Computed values

r²SCAN+U gives CuHo2B8O16 (#55) a number of 5d electrons per holmium atom in filled states of 1.1, a centroid of the occupied Ho 5d PDOS (E_VBM = 0) of -3.68 eV, a number of 3d electrons per copper atom in filled states of 9.2, a centroid of the occupied Cu 3d PDOS (E_VBM = 0) of -2.89 eV, a number of 2p electrons per boron atom in filled states of 1.1 and a centroid of the occupied B 2p PDOS (E_VBM = 0) of -5.63 eV. r2SCAN predicts that CaNa2S3 (#2) has a calcium electric field gradient (V_zz) of -1.42 ×10²¹ V/m², a η_Q(Ca) of 0.65, an absolute value of eQV_zz/h at the calcium nucleus of 1.40 MHz and a position of the highest-frequency peak in the calcium NQR spectrum of 0.287 MHz. HSE06 + SOC predicts that electrons in La2Te4O11 (#15) has a Seebeck coefficient at 300 K and a carrier concentration of 1e+18 cm⁻³ of -644 uV/K, a Seebeck coefficient at 300 K and a carrier concentration of 1e+19 cm⁻³ of -446 uV/K, a Seebeck coefficient at 300 K and a carrier concentration of 1e+20 cm⁻³ of -248 uV/K and a Seebeck coefficient at 300 K and a carrier concentration of 1e+21 cm⁻³ of -59 uV/K. r2SCAN predicts that AlGa6Mg3 (#71) has an ω_p of 6.53 eV, an rms Fermi velocity ⟨v_F²⟩^(1/2) of 9.54 ×10⁵ m/s, a λ × ρ_0 of 11.9 ×10⁻¹⁶ Ω m², a lowest free-carrier plasma energy of 5.30 eV, a ħω_p (max) of 7.40 eV and a best-axis ρλ of 9.89 ×10⁻¹⁶ Ω m². HSE06 gives Al4Cu2Co (#12) a density of electronic states g(E) within roughly 0.4 eV on either side of the Fermi level of 0.315 states/eV per atom. r²SCAN+U+rVV10 gives MnCdPbCl6 (#163) a hole effective mass in the ab plane of 2.1 m₀ and a m*_h,∥c of 3.2 m₀. r2SCAN predicts that NbTaTi14 (#38) has a magnitude of the Ta spin magnetic moment with spin-orbit coupling of 0.17 μ_B and a magnitude of the Nb spin magnetic moment with spin-orbit coupling of 0.20 μ_B. HSE06 predicts that YCuOSe (P4/nmm) (at 7.5 GPa) has a cell volume per atom of 15.3 Å^3/atom. HSE06 gives Tl2SrSiO4 (Pmn21) a calculated minimum direct energy gap of 1.90 eV, a bandgap calculated with spin–orbit coupling (SOC) of 1.64 eV and a calculated minimum direct band gap with spin-orbit coupling of 1.84 eV. r2SCAN predicts that a (211)-oriented surface of ZnCu14Si4 (#122) has a surface energy per unit area of 1.50 J/m^2. r²SCAN, against HSE06's band edges gives Rh at the Si position (Rh(Si)) in zinc-blende GeSi a donor energy level below the bottom of the conduction band of 0.73 eV, an acceptor level above the VBM of 0.74 eV and a distance of the deepest charge transition level from the closer band edge of 0.37 eV. r2SCAN gives ScY3O6 (#148) a ρ of 4.80 g/cc, an energy relative to competing phases of -5 meV atom⁻¹ and a cohesive energy of 7.22 eV per atom.